orthorhombic CuPdTi (Pnma) by DFT (r2SCAN) → volume-normalized absorption cross section of a small nanosphere in water (400–700 nm) 10 μm²/μm³, volume-normalized absorption cross section of a small nanosphere in water (700–1350 nm) 4.6 μm²/μm³
tetragonal Zn5PtRh4 (P4/mmm) by DFT (r2SCAN) → volume-normalized absorption cross section of a small nanosphere in water (400–700 nm) 19 μm²/μm³, volume-normalized absorption cross section of a small nanosphere in water (700–1350 nm) 6.8 μm²/μm³
V2W (Fd-3m) by DFT (r2SCAN) → volume-normalized absorption cross section of a small nanosphere in water (400–700 nm) 8.9 μm²/μm³, volume-normalized absorption cross section of a small nanosphere in water (700–1350 nm) 3.2 μm²/μm³
ScMnCo4 (F-43m) by DFT (r2SCAN) → volume-normalized absorption cross section of a small nanosphere in water (400–700 nm) 15 μm²/μm³, volume-normalized absorption cross section of a small nanosphere in water (700–1350 nm) 3.4 μm²/μm³